DFT results

* AlMoO3 in R3c: r²SCAN+U cell volume (hexagonal axes, Z = 6) 307.8 Å³
* wurtz-stannite AgCd2GaSe4 in Pmn21: r2SCAN cell volume (Z = 2) 431.1 Å³, volume per atom 26.94 Å³